DFT results

When hexagonal CuAl (space group P$\bar{6}$m2) is calculated with PBE, the unit cell volume is 27.51 Å³, the number of formula units Z is 1 and the volume per atom is 13.76 Å³. We ran PBE+D3 on hexagonal AlBN$_2$ (space group P$\bar{6}$m2) and found that its unit cell volume is 49.38 Å³, its number of atoms in the cell is 4 and its volume per atom is 12.34 Å³. We ran vdW-DF-cx on tetragonal SnKTe$_2$ (space group I4/mcm) and found that its unit cell volume (16 atoms) is 544.6 Å³. We ran r2SCAN+rVV10 on monoclinic AlCa$_3$NaAs$_2$Se$_2$ (space group P2/m) and found that its unit cell volume (18 atoms) is 437.8 Å³ and its volume per atom is 24.32 Å³. We ran HSE06 on Ca2MgSe3 (space group Immm) and found that its unit cell volume (12 atoms) is 291.6 Å³. We ran HSE06 on tetragonal Al$_4$W (space group I4/m) and found that its unit cell volume is 151.6 Å³, its number of atoms in the cell is 10 and its volume per atom is 15.16 Å³. We ran LDA on orthorhombic InCaBr$_3$ (space group Cmcm) and found that its unit cell volume is 586.7 Å³ and its number of atoms in the cell is 20. We ran r2SCAN on PdAg2Se (space group Cmcm) and found that its unit cell volume is 296.7 Å³ and its number of atoms in the cell is 16. When Ca5Li (space group P-1) is calculated with HISS, the unit cell volume is 247.8 Å³ and the number of formula units Z is 1. When monoclinic PaNiCsSe$_3$ (space group P2$_1$/m) is calculated with r2SCAN+rVV10, the unit cell volume is 348.2 Å³ and the number of atoms in the cell is 12. When hexagonal Bi$_3$NiZr$_5$ (space group P6$_3$/mcm) is calculated with r2SCAN+rVV10, the unit cell volume (18 atoms) is 388.1 Å³ and the volume per atom is 21.56 Å³. When monoclinic TlGeTe$_3$ (space group P2$_1$/m) is calculated with PBEsol (remark: doubtful: the cell's symmetry or starting geometry may have kept it from a lower structure), the unit cell volume (10 atoms) is 292.6 Å³.